cubic V3Si, dilute solid solution of magnesium
functional: r2SCAN
remark: it replaces V
dissolution energy at saturation: 1.42 eV
volume difference relative to the pure host: 4.6 Å³ per solute atom

VMo5 in Cmmm
functional: PET-OMat-S (machine-learned potential)
lowest q = 0 optical phonon frequency ν_opt (minus sign if imaginary): 165.8 cm⁻¹

V3Cr2Pd in P4/mmm
functional: r2SCAN
formation enthalpy: -0.05 eV per atom

GaAs0.5625P0.4375/GaAs0.9375P0.0625 on GaAs0.5625P0.4375(001)
functional: HSE06 + SOC
CBO (second layer − the first layer): -0.220 eV
VBO (first layer − the second layer): -0.242 eV
calculated bandgap of the first layer: 1.924 eV
calculated bandgap of the second layer: 1.461 eV

half-Heusler HfIrSb in F-43m, electrons
functional: r2SCAN + SOC
S (600 K, doping 1e+18 cm⁻³): -413 uV/K
S (600 K, doping 1e+19 cm⁻³): -226 uV/K
S (600 K, doping 1e+20 cm⁻³): -103 uV/K
S (600 K, doping 1e+21 cm⁻³): -127 uV/K

Nb4Al2C in Fd-3m
functional: r2SCAN
stiffness matrix element C11: 362 GPa
stiffness matrix element C12: 113 GPa
stiffness matrix element C44: 88.6 GPa

YMnCo4 in F-43m
functional: r2SCAN
4d orbital population per Y atom (occupied states): 2.6
centroid of the occupied Y 4d PDOS (EF = 0): -2.71 eV
3d orbital population per Mn atom (occupied states): 5.6
centroid of the occupied Mn 3d PDOS (EF = 0): -2.88 eV
3d orbital population per Co atom (occupied states): 7.8
centroid of the occupied Co 3d PDOS (EF = 0): -2.66 eV

(111)-oriented Zr2MoSi2 surface in P4/mbm
functional: r2SCAN
surface energy γ: 2.29 J/m^2